DFT results

BiBr3 (C2/m)
functional: r2SCAN+rVV10
electric field gradient Vzz at Bi: 1.82 ×10²¹ V/m²
ηQ(Bi): 0.10
unsigned quadrupole coupling constant (QCC) of Bi: 18.6 MHz
highest zero-field quadrupole resonance frequency of the Bi nuclei: 3.09 MHz